1. eskolaite (chromium sesquioxide): optB86b-vdW local spin moment on Cr 2.19 Bohr magnetons; vs experimental value: ordered moment = 2.76 μB (corundum, for Cr)